DFT results

Formula, Symmetry, Functional, Result
HfFeAl2, P21/m, r2SCAN, "sizes of spin moments (with spin-orbit coupling, Fe) 2.13 μB"
orthorhombic MnPd5Au6, "Cmmm, orthorhombic", r2SCAN, "sizes of spin moments (with spin-orbit coupling, Mn) 4.32 μB; net spin moment (with spin-orbit coupling) 4.90 μB per formula unit"
tetragonal Y2CrPt3Si4, "P-4m2, tetragonal", r2SCAN, "sizes of spin moments (with spin-orbit coupling, Cr) 2.73 μB"
monoclinic Gd2Sc2BI5, "C2/m, monoclinic", r2SCAN+rVV10, "sizes of spin moments (with spin-orbit coupling, Gd) 7.05 μB"
triclinic Li2NpSnCl8, "P-1, triclinic", r2SCAN+U, "sizes of spin moments (with spin-orbit coupling, Np) 2.73 μB; net spin moment (with spin-orbit coupling) 2.88 μB per formula unit"
tetragonal CrRu2Ir, "P4/mmm, tetragonal", r2SCAN, "sizes of spin moments (with spin-orbit coupling, Cr) 2.55 μB; sizes of spin moments (with spin-orbit coupling, Ru) 0.77 μB; sizes of spin moments (with spin-orbit coupling, Ir) 0.30 μB; net spin moment (with spin-orbit coupling) 0.81 μB per formula unit"
FeInIrO6, P-31c, r2SCAN+U, "sizes of spin moments (with spin-orbit coupling, Fe) 4.01 μB; sizes of spin moments (with spin-orbit coupling, Ir) 0.90 μB"
monoclinic CuSn(PO4)2, "P21/m, monoclinic", r2SCAN, "sizes of spin moments (with spin-orbit coupling, Cu) 0.71 μB"
monoclinic CdFe2I8, "C2/m, monoclinic", r2SCAN+U+rVV10, "sizes of spin moments (with spin-orbit coupling, Fe) 3.78 μB"
orthorhombic TiCoPtCu, "Pmmm, orthorhombic", r2SCAN, "sizes of spin moments (with spin-orbit coupling, Ti) 0.18 μB; sizes of spin moments (with spin-orbit coupling, Co) 1.01 μB"
monoclinic Y3Np2O10, "C2/m, monoclinic", r2SCAN, "sizes of spin moments (with spin-orbit coupling, Np) 1.36 μB; net spin moment (with spin-orbit coupling) 2.79 μB per formula unit"
HfMnFe4, F-43m, r2SCAN, "sizes of spin moments (with spin-orbit coupling, Hf) 0.56 μB; sizes of spin moments (with spin-orbit coupling, Mn) 3.61 μB; sizes of spin moments (with spin-orbit coupling, Fe) 2.40 μB; net spin moment (with spin-orbit coupling) 11.62 μB per formula unit"
orthorhombic BiFeSe, "Pbca, orthorhombic", r2SCAN, "sizes of spin moments (with spin-orbit coupling, Fe) 2.97 μB"
trigonal manganese hexacyanoosmate(II), "P-31m, trigonal", r2SCAN, "sizes of spin moments (with spin-orbit coupling, Mn) 4.23 μB"
Sc3ZrSn2, P-4m2, r2SCAN, "sizes of spin moments (with spin-orbit coupling, Zr) 0.58 μB"
BiRhGeO6, P-31c, r2SCAN, "sizes of spin moments (with spin-orbit coupling, Rh) 0.72 μB"